Computed values

HSE06 hybrid DFT predicts that orthorhombic C1 N2 Ta1 Zr2 (No. 44) has a ΔHf of -1.39 eV/atom.
r2SCAN meta-GGA gives monoclinic As1 S3 Sc3 (No. 11) a ΔHf of -1.98 eV/atom.
r2SCAN meta-GGA gives orthorhombic B3 C2 La2 (No. 65) a ΔHf of -0.47 eV/atom.
r2SCAN+rVV10 gives monoclinic potassium promethium plutonium telluride (K₂PmPuTe₄) (No. 10) a ΔHf of -1.57 eV/atom.
HSE06 hybrid DFT gives tetragonal barium magnesium platinum silicide (BaMgPt₂Si) (No. 119) a ΔHf of -0.82 eV/atom.
r2SCAN meta-GGA predicts that tetragonal Au3 Si1 Te4 (No. 121) (remark: doubtful: it includes the strain energy of another functional's geometry) has a ΔHf of -0.05 eV/atom.
r2SCAN+rVV10 gives orthorhombic Ag1 Nd1 S1 Se2 Sr1 (No. 63) a ΔHf of -1.80 eV/atom.
GGA-PBEsol gives monoclinic cadmium mercury sulfide (CdHg₃S₄) (No. 7) a ΔHf of -0.28 eV/atom.
r2SCAN+rVV10 predicts that orthorhombic cesium rubidium gold arsenide (CsRbAuAs) (No. 40) has a ΔHf of -0.60 eV/atom.
rVV10 predicts that monoclinic La₂PtSn₂ intermetallic (No. 12) (remark: doubtful: it includes the strain energy of another functional's geometry) has a ΔHf of -0.91 eV/atom.
r2SCAN meta-GGA predicts that tetragonal barium magnesium silicide (BaMg₂Si₂) (No. 129) has a ΔHf of -0.38 eV/atom.
BEEF-vdW predicts that orthorhombic cesium erbium zinc telluride (CsErZnTe₃) (No. 63) has a ΔHf of -1.11 eV/atom.
r2SCAN meta-GGA gives Ta3NbCo4Ge4 (P-43m) a ΔHf of -0.49 eV/atom.
BEEF-vdW gives orthorhombic francium palladium platinum oxide (Fr₂PdPtO₄) (No. 38) (remark: doubtful: it includes the strain energy of another functional's geometry) a ΔHf of -0.90 eV/atom.
r2SCAN+rVV10 gives monoclinic Ni1 P2 Se6 (No. 5) a ΔHf of -0.13 eV/atom.
r2SCAN meta-GGA predicts that tetragonal Ti₄MoAl intermetallic (No. 123) has a ΔHf of -0.17 eV/atom.
r2SCANh predicts that tetragonal As16 Be8 Rh1 Si4 Sn3 (No. 82) has a ΔHf of -0.24 eV/atom.
r2SCAN meta-GGA predicts that orthorhombic Sr₂In₃ intermetallic (No. 43) has a ΔHf of -0.55 eV/atom.
r2SCAN+U+rVV10 predicts that Mn3Cl7F (Cm) has a ΔHf of -1.50 eV/atom.
r2SCAN meta-GGA gives PdO2 (Pbcn) a ΔHf of -0.43 eV/atom.
SOGGA predicts that ZrTiTa2V4Ge4 (Pmm2) (remark: doubtful: it includes the strain energy of another functional's geometry) has a ΔHf of -0.59 eV/atom.
HSE06 hybrid DFT gives SnZrVTe6 (Cm) (remark: doubtful: it includes the strain energy of another functional's geometry) a ΔHf of -0.55 eV/atom.
r2SCAN+U+rVV10 gives Mg2NiI6 (P-31m) a ΔHf of -0.90 eV/atom.
GGA-PBEsol gives monoclinic tin silicide (Sn₂Si₃) (No. 8) a ΔHf of 0.12 eV/atom.